r²SCAN + SOC run on scrutinyite (PbO2), electrons (remark: The undoped crystal's own electrons and holes change the coefficient by 10 μV/K or more up to 10¹⁹ per cm³ at 300 K, up to 10¹⁹ at 600 K and up to 10²⁰ at 900 K, and the second set's often at heavier doping and lower temperature too. Those values hang on the overlap, and on giving electrons and holes the same relaxation time. r2SCAN can close a real gap) finished: Seebeck coefficient at 300 K and a carrier concentration of 1e+18 cm⁻³ = -54 uV/K, Seebeck coefficient at 300 K and a carrier concentration of 1e+19 cm⁻³ = -59 uV/K, Seebeck coefficient at 300 K and a carrier concentration of 1e+20 cm⁻³ = -29 uV/K
HSE06 + SOC run on gold oxide Au2O3 [Fdd2], electrons finished: Seebeck coefficient at 300 K and a carrier concentration of 1e+18 cm⁻³ = -558 uV/K, Seebeck coefficient at 300 K and a carrier concentration of 1e+19 cm⁻³ = -362 uV/K, Seebeck coefficient at 300 K and a carrier concentration of 1e+20 cm⁻³ = -184 uV/K, Seebeck coefficient at 300 K and a carrier concentration of 1e+21 cm⁻³ = -70 uV/K
HSE06 + SOC run on calcium copper arsenide CaCu4As2 [R-3m], holes finished: Seebeck coefficient at 300 K and a carrier concentration of 1e+18 cm⁻³ = -12 uV/K, Seebeck coefficient at 300 K and a carrier concentration of 1e+19 cm⁻³ = -12 uV/K, Seebeck coefficient at 300 K and a carrier concentration of 1e+20 cm⁻³ = -13 uV/K, Seebeck coefficient at 300 K and a carrier concentration of 1e+21 cm⁻³ = -12 uV/K
r²SCAN + SOC run on GeP2S6 [R3], holes (remark: The undoped crystal's own electrons and holes change the coefficient by 10 μV/K or more up to 10¹⁸ per cm³ at 900 K, and the second set's often at heavier doping and lower temperature too. Those values hang on the gap, and on giving electrons and holes the same relaxation time. r2SCAN usually makes a gap too narrow. HSE06 gives these bands a gap of 1.79 eV) finished: Seebeck coefficient at 300 K and a carrier concentration of 1e+18 cm⁻³ = 733 uV/K, Seebeck coefficient at 300 K and a carrier concentration of 1e+19 cm⁻³ = 535 uV/K, Seebeck coefficient at 300 K and a carrier concentration of 1e+20 cm⁻³ = 338 uV/K, Seebeck coefficient at 300 K and a carrier concentration of 1e+21 cm⁻³ = 149 uV/K
r²SCAN + SOC run on rhombohedral BaTiO3 [R3m], electrons finished: Seebeck coefficient at 300 K and a carrier concentration of 1e+18 cm⁻³ = -662 uV/K, Seebeck coefficient at 300 K and a carrier concentration of 1e+19 cm⁻³ = -464 uV/K, Seebeck coefficient at 300 K and a carrier concentration of 1e+20 cm⁻³ = -272 uV/K, Seebeck coefficient at 300 K and a carrier concentration of 1e+21 cm⁻³ = -118 uV/K
HSE06 + SOC run on NbAs [I41md], electrons finished: Seebeck coefficient at 300 K and a carrier concentration of 1e+18 cm⁻³ = -2 uV/K, Seebeck coefficient at 300 K and a carrier concentration of 1e+19 cm⁻³ = -20 uV/K, Seebeck coefficient at 300 K and a carrier concentration of 1e+20 cm⁻³ = -93 uV/K, Seebeck coefficient at 300 K and a carrier concentration of 1e+21 cm⁻³ = -47 uV/K
r²SCAN + SOC run on argyrodite Li6O(PO4)Cl, holes (remark: The holes are so heavy that they may hop rather than move in bands, which the calculation assumes) finished: Seebeck coefficient at 300 K and a carrier concentration of 1e+18 cm⁻³ = 872 uV/K, Seebeck coefficient at 300 K and a carrier concentration of 1e+19 cm⁻³ = 674 uV/K, Seebeck coefficient at 300 K and a carrier concentration of 1e+20 cm⁻³ = 476 uV/K, Seebeck coefficient at 300 K and a carrier concentration of 1e+21 cm⁻³ = 280 uV/K
r²SCAN + SOC run on 1T-PtS2 [P-3m1], electrons (remark: The undoped crystal's own electrons and holes change the coefficient by 10 μV/K or more up to 10¹⁹ per cm³ at 900 K, and the second set's often at heavier doping and lower temperature too. Those values hang on the gap, and on giving electrons and holes the same relaxation time. r2SCAN usually makes a gap too narrow. HSE06 gives these bands a gap of 1.29 eV) finished: Seebeck coefficient at 300 K and a carrier concentration of 1e+18 cm⁻³ = -546 uV/K, Seebeck coefficient at 300 K and a carrier concentration of 1e+19 cm⁻³ = -351 uV/K, Seebeck coefficient at 300 K and a carrier concentration of 1e+20 cm⁻³ = -184 uV/K, Seebeck coefficient at 300 K and a carrier concentration of 1e+21 cm⁻³ = -101 uV/K
r²SCAN + SOC run on Ba2MgC6O6N6 [R-3], electrons finished: Seebeck coefficient at 300 K and a carrier concentration of 1e+18 cm⁻³ = -661 uV/K, Seebeck coefficient at 300 K and a carrier concentration of 1e+19 cm⁻³ = -463 uV/K, Seebeck coefficient at 300 K and a carrier concentration of 1e+20 cm⁻³ = -269 uV/K, Seebeck coefficient at 300 K and a carrier concentration of 1e+21 cm⁻³ = -100 uV/K
HSE06 + SOC run on Ba2B10O17 [P-1], electrons finished: Seebeck coefficient at 300 K and a carrier concentration of 1e+18 cm⁻³ = -431 uV/K, Seebeck coefficient at 300 K and a carrier concentration of 1e+19 cm⁻³ = -238 uV/K, Seebeck coefficient at 300 K and a carrier concentration of 1e+20 cm⁻³ = -89 uV/K
r²SCAN + SOC run on lead tin telluride PbSn3Te4 [Cmmm], electrons (remark: The undoped crystal's own electrons and holes change the coefficient by 10 μV/K or more up to 10¹⁹ per cm³ at 300 K, up to 10¹⁹ at 600 K and up to 10²⁰ at 900 K, and the second set's often at heavier doping and lower temperature too. Those values, of which some even have their sign reversed, hang on the gap, and on giving electrons and holes the same relaxation time. r2SCAN usually makes a gap too narrow. HSE06 gives these bands a gap of 0.05 eV) finished: Seebeck coefficient at 300 K and a carrier concentration of 1e+18 cm⁻³ = -16 uV/K, Seebeck coefficient at 300 K and a carrier concentration of 1e+19 cm⁻³ = -120 uV/K, Seebeck coefficient at 300 K and a carrier concentration of 1e+20 cm⁻³ = -77 uV/K, Seebeck coefficient at 300 K and a carrier concentration of 1e+21 cm⁻³ = -49 uV/K
HSE06 + SOC run on Ca2Bi2O2Se3 [C2/m], electrons finished: Seebeck coefficient at 300 K and a carrier concentration of 1e+18 cm⁻³ = -523 uV/K, Seebeck coefficient at 300 K and a carrier concentration of 1e+19 cm⁻³ = -332 uV/K, Seebeck coefficient at 300 K and a carrier concentration of 1e+20 cm⁻³ = -174 uV/K, Seebeck coefficient at 300 K and a carrier concentration of 1e+21 cm⁻³ = -57 uV/K
r²SCAN + SOC run on ordered Cd0.5Zn0.5O [Pna21], holes (remark: The undoped crystal's own electrons and holes change the coefficient by 10 μV/K or more up to 10¹⁹ per cm³ at 600 K and up to 10²⁰ at 900 K, and the second set's often at heavier doping and lower temperature too. Those values, of which some even have their sign reversed, hang on the gap, and on giving electrons and holes the same relaxation time. r2SCAN usually makes a gap too narrow. HSE06 gives these bands a gap of 1.59 eV) finished: Seebeck coefficient at 300 K and a carrier concentration of 1e+18 cm⁻³ = 617 uV/K, Seebeck coefficient at 300 K and a carrier concentration of 1e+19 cm⁻³ = 421 uV/K, Seebeck coefficient at 300 K and a carrier concentration of 1e+20 cm⁻³ = 237 uV/K, Seebeck coefficient at 300 K and a carrier concentration of 1e+21 cm⁻³ = 96 uV/K
HSE06 + SOC run on YCuSnSe2S [Cmcm], holes finished: Seebeck coefficient at 300 K and a carrier concentration of 1e+18 cm⁻³ = 468 uV/K, Seebeck coefficient at 300 K and a carrier concentration of 1e+19 cm⁻³ = 280 uV/K, Seebeck coefficient at 300 K and a carrier concentration of 1e+20 cm⁻³ = 153 uV/K, Seebeck coefficient at 300 K and a carrier concentration of 1e+21 cm⁻³ = 93 uV/K
r²SCAN + SOC run on cesium copper zirconium selenide CsCuZrSe3 [Cmcm], holes (remark: The undoped crystal's own electrons and holes change the coefficient by 10 μV/K or more up to 10¹⁹ per cm³ at 600 K and up to 10¹⁹ at 900 K, and the second set's often at heavier doping and lower temperature too. Those values hang on the gap, and on giving electrons and holes the same relaxation time. r2SCAN usually makes a gap too narrow. HSE06 gives these bands a gap of 0.95 eV) finished: Seebeck coefficient at 300 K and a carrier concentration of 1e+18 cm⁻³ = 463 uV/K, Seebeck coefficient at 300 K and a carrier concentration of 1e+19 cm⁻³ = 269 uV/K, Seebeck coefficient at 300 K and a carrier concentration of 1e+20 cm⁻³ = 100 uV/K
r²SCAN + SOC run on orthorhombic LaScO3 [Pnma], holes finished: Seebeck coefficient at 300 K and a carrier concentration of 1e+18 cm⁻³ = 692 uV/K, Seebeck coefficient at 300 K and a carrier concentration of 1e+19 cm⁻³ = 495 uV/K, Seebeck coefficient at 300 K and a carrier concentration of 1e+20 cm⁻³ = 303 uV/K, Seebeck coefficient at 300 K and a carrier concentration of 1e+21 cm⁻³ = 139 uV/K
r²SCAN + SOC run on Ta2NiS5 [Cmcm], holes (remark: The undoped crystal's own electrons and holes change the coefficient by 10 μV/K or more up to 10²⁰ per cm³ at 300 K, up to 10²⁰ at 600 K and up to 10²¹ at 900 K, and the second set's often at heavier doping and lower temperature too. Those values, of which some even have their sign reversed, hang on the gap, and on giving electrons and holes the same relaxation time. r2SCAN usually makes a gap too narrow. HSE06 gives these bands a gap of 0.46 eV) finished: Seebeck coefficient at 300 K and a carrier concentration of 1e+18 cm⁻³ = -4 uV/K, Seebeck coefficient at 300 K and a carrier concentration of 1e+19 cm⁻³ = 4 uV/K, Seebeck coefficient at 300 K and a carrier concentration of 1e+20 cm⁻³ = 65 uV/K
HSE06 + SOC run on AgPS3 [C2/m], holes finished: Seebeck coefficient at 300 K and a carrier concentration of 1e+18 cm⁻³ = 690 uV/K, Seebeck coefficient at 300 K and a carrier concentration of 1e+19 cm⁻³ = 492 uV/K, Seebeck coefficient at 300 K and a carrier concentration of 1e+20 cm⁻³ = 294 uV/K, Seebeck coefficient at 300 K and a carrier concentration of 1e+21 cm⁻³ = 105 uV/K
r²SCAN + SOC run on Ba2Ag2AsP [P-6m2], electrons (remark: The undoped crystal's own electrons and holes change the coefficient by 10 μV/K or more up to 10¹⁹ per cm³ at 600 K and up to 10¹⁹ at 900 K, and the second set's often at heavier doping and lower temperature too. Those values, of which some even have their sign reversed, hang on the gap, and on giving electrons and holes the same relaxation time. r2SCAN usually makes a gap too narrow. HSE06 gives these bands a gap of 0.74 eV) finished: Seebeck coefficient at 300 K and a carrier concentration of 1e+18 cm⁻³ = -560 uV/K, Seebeck coefficient at 300 K and a carrier concentration of 1e+19 cm⁻³ = -365 uV/K, Seebeck coefficient at 300 K and a carrier concentration of 1e+20 cm⁻³ = -190 uV/K, Seebeck coefficient at 300 K and a carrier concentration of 1e+21 cm⁻³ = -67 uV/K
r²SCAN + SOC run on SnSiF6 [Fm-3m], electrons finished: Seebeck coefficient at 300 K and a carrier concentration of 1e+18 cm⁻³ = -588 uV/K, Seebeck coefficient at 300 K and a carrier concentration of 1e+19 cm⁻³ = -390 uV/K, Seebeck coefficient at 300 K and a carrier concentration of 1e+20 cm⁻³ = -201 uV/K, Seebeck coefficient at 300 K and a carrier concentration of 1e+21 cm⁻³ = -62 uV/K
HSE06 + SOC run on zinc scandium selenide ZnSc2Se4 [Fd-3m], holes finished: Seebeck coefficient at 300 K and a carrier concentration of 1e+18 cm⁻³ = 470 uV/K, Seebeck coefficient at 300 K and a carrier concentration of 1e+19 cm⁻³ = 276 uV/K, Seebeck coefficient at 300 K and a carrier concentration of 1e+20 cm⁻³ = 108 uV/K, Seebeck coefficient at 300 K and a carrier concentration of 1e+21 cm⁻³ = 30 uV/K
HSE06 + SOC run on gold gallium telluride AuGa5Te8 [C2], holes finished: Seebeck coefficient at 300 K and a carrier concentration of 1e+18 cm⁻³ = 368 uV/K, Seebeck coefficient at 300 K and a carrier concentration of 1e+19 cm⁻³ = 201 uV/K, Seebeck coefficient at 300 K and a carrier concentration of 1e+20 cm⁻³ = 106 uV/K, Seebeck coefficient at 300 K and a carrier concentration of 1e+21 cm⁻³ = 29 uV/K
r²SCAN + SOC run on SiAs4Se8 [F-43m], electrons (remark: The undoped crystal's own electrons and holes change the coefficient by 10 μV/K or more up to 10¹⁹ per cm³ at 900 K, and the second set's often at heavier doping and lower temperature too. Those values hang on the gap, and on giving electrons and holes the same relaxation time. r2SCAN usually makes a gap too narrow. HSE06 gives these bands a gap of 0.98 eV) finished: Seebeck coefficient at 300 K and a carrier concentration of 1e+18 cm⁻³ = -422 uV/K, Seebeck coefficient at 300 K and a carrier concentration of 1e+19 cm⁻³ = -230 uV/K, Seebeck coefficient at 300 K and a carrier concentration of 1e+20 cm⁻³ = -80 uV/K, Seebeck coefficient at 300 K and a carrier concentration of 1e+21 cm⁻³ = -20 uV/K
r²SCAN + SOC run on ordered W0.5Mo0.5O3 [R3m], holes finished: Seebeck coefficient at 300 K and a carrier concentration of 1e+18 cm⁻³ = 749 uV/K, Seebeck coefficient at 300 K and a carrier concentration of 1e+19 cm⁻³ = 551 uV/K, Seebeck coefficient at 300 K and a carrier concentration of 1e+20 cm⁻³ = 355 uV/K, Seebeck coefficient at 300 K and a carrier concentration of 1e+21 cm⁻³ = 167 uV/K
r²SCAN + SOC run on BaLaAuTe2Se [Cmcm], holes (remark: The undoped crystal's own electrons and holes change the coefficient by 10 μV/K or more up to 10¹⁸ per cm³ at 900 K, and the second set's often at heavier doping and lower temperature too. Those values hang on the gap, and on giving electrons and holes the same relaxation time. r2SCAN usually makes a gap too narrow. HSE06 gives these bands a gap of 1.31 eV) finished: Seebeck coefficient at 300 K and a carrier concentration of 1e+18 cm⁻³ = 400 uV/K, Seebeck coefficient at 300 K and a carrier concentration of 1e+19 cm⁻³ = 215 uV/K, Seebeck coefficient at 300 K and a carrier concentration of 1e+20 cm⁻³ = 92 uV/K, Seebeck coefficient at 300 K and a carrier concentration of 1e+21 cm⁻³ = 33 uV/K
r²SCAN + SOC run on yttrium sulfide Y2S3 [Pnma], holes (remark: The undoped crystal's own electrons and holes change the coefficient by 10 μV/K or more up to 10¹⁸ per cm³ at 900 K, and the second set's often at heavier doping and lower temperature too. Those values hang on the gap, and on giving electrons and holes the same relaxation time. r2SCAN usually makes a gap too narrow. HSE06 gives these bands a gap of 1.44 eV) finished: Seebeck coefficient at 300 K and a carrier concentration of 1e+18 cm⁻³ = 475 uV/K, Seebeck coefficient at 300 K and a carrier concentration of 1e+19 cm⁻³ = 282 uV/K, Seebeck coefficient at 300 K and a carrier concentration of 1e+20 cm⁻³ = 131 uV/K
HSE06 + SOC run on CaAl2Si2-type BaMg2As2 [P-3m1], electrons finished: Seebeck coefficient at 300 K and a carrier concentration of 1e+18 cm⁻³ = -517 uV/K, Seebeck coefficient at 300 K and a carrier concentration of 1e+19 cm⁻³ = -321 uV/K, Seebeck coefficient at 300 K and a carrier concentration of 1e+20 cm⁻³ = -142 uV/K, Seebeck coefficient at 300 K and a carrier concentration of 1e+21 cm⁻³ = -38 uV/K
HSE06 + SOC run on Al2(CN2)3 [R-3c], electrons finished: Seebeck coefficient at 300 K and a carrier concentration of 1e+18 cm⁻³ = -486 uV/K, Seebeck coefficient at 300 K and a carrier concentration of 1e+19 cm⁻³ = -290 uV/K, Seebeck coefficient at 300 K and a carrier concentration of 1e+20 cm⁻³ = -118 uV/K, Seebeck coefficient at 300 K and a carrier concentration of 1e+21 cm⁻³ = -33 uV/K
r²SCAN + SOC run on lanthanum scandium sulfide LaScS3 [Pnma], holes finished: Seebeck coefficient at 300 K and a carrier concentration of 1e+18 cm⁻³ = 436 uV/K, Seebeck coefficient at 300 K and a carrier concentration of 1e+19 cm⁻³ = 245 uV/K, Seebeck coefficient at 300 K and a carrier concentration of 1e+20 cm⁻³ = 97 uV/K, Seebeck coefficient at 300 K and a carrier concentration of 1e+21 cm⁻³ = 51 uV/K
r²SCAN + SOC run on strontium scandium oxide SrSc2O4 [Fd-3m], holes finished: Seebeck coefficient at 300 K and a carrier concentration of 1e+18 cm⁻³ = 728 uV/K, Seebeck coefficient at 300 K and a carrier concentration of 1e+19 cm⁻³ = 530 uV/K, Seebeck coefficient at 300 K and a carrier concentration of 1e+20 cm⁻³ = 334 uV/K, Seebeck coefficient at 300 K and a carrier concentration of 1e+21 cm⁻³ = 154 uV/K
r²SCAN + SOC run on potassium tin oxide K2SnO2 [P212121], holes finished: Seebeck coefficient at 300 K and a carrier concentration of 1e+18 cm⁻³ = 583 uV/K, Seebeck coefficient at 300 K and a carrier concentration of 1e+19 cm⁻³ = 386 uV/K, Seebeck coefficient at 300 K and a carrier concentration of 1e+20 cm⁻³ = 198 uV/K, Seebeck coefficient at 300 K and a carrier concentration of 1e+21 cm⁻³ = 62 uV/K
r²SCAN + SOC run on tin niobium fluoride SnNbF7 [P21/m], holes finished: Seebeck coefficient at 300 K and a carrier concentration of 1e+18 cm⁻³ = 752 uV/K, Seebeck coefficient at 300 K and a carrier concentration of 1e+19 cm⁻³ = 553 uV/K, Seebeck coefficient at 300 K and a carrier concentration of 1e+20 cm⁻³ = 355 uV/K, Seebeck coefficient at 300 K and a carrier concentration of 1e+21 cm⁻³ = 158 uV/K